First-principles data

| formula | symmetry | method | result |
|---|---|---|---|
| MgSn2Sb2 | Cmc21 | r²SCAN+rVV10 | unit cell volume 569.4 Å³; number of atoms in the cell 20 |
| Na2LiAg3C6 | R32 | r2SCAN | unit cell volume (hexagonal axes) 706.4 Å³; number of formula units Z 3 |
| KRbCd2Rh2Cl12 | C2 | PBEsol | unit cell volume 1015 Å³; number of atoms in the cell 36 |
| KCu2TeCl8 | P-1 | r²SCAN+rVV10 | unit cell volume 315.4 Å³; number of atoms in the cell 12 |
| tetragonal SrSnO3 | - | PBEsol | unit cell volume (Z = 4) 265.3 Å³; volume per atom 13.27 Å³ |
| Ga3AlN2P2 | P3m1 | PBEsol | unit cell volume 123.8 Å³; number of formula units Z 1 |
| Rh2FeGa | P4/mmm | HSE06 | unit cell volume 53.94 Å³; number of atoms in the cell 4 |
| TaPd6Ni2 | C2/m | MACE-MPA-0 (machine-learned potential) | unit cell volume 262.6 Å³; number of formula units Z 2 |
| SiS2 | Pnnm | LDA | unit cell volume 97.64 Å³; number of atoms in the cell 6 |
| YScP2 | P4/mmm | r2SCAN | unit cell volume (Z = 1) 84.02 Å³ |
| Ba2Pd4AuP3 | P-4m2 | optPBE-vdW | unit cell volume (Z = 1) 206.6 Å³ |
| In3PAs2 | C2 | SevenNet-l3i5+D3(BJ) (machine-learned potential) | unit cell volume (Z = 4) 662.0 Å³ |
| CuAgSn8 | C222 | HISS | unit cell volume 490.6 Å³; number of atoms in the cell 20 |
| alpha-YbH2 | - | PBE | unit cell volume (12 atoms) 133.8 Å³ |
| MoSnSSe3 | P3m1 | r²SCAN+rVV10 | unit cell volume 134.0 Å³; number of atoms in the cell 6 |
| Sc2GaAlN4 | P4/mmm | PBEsol | unit cell volume 81.64 Å³; number of formula units Z 1; volume per atom 10.21 Å³ |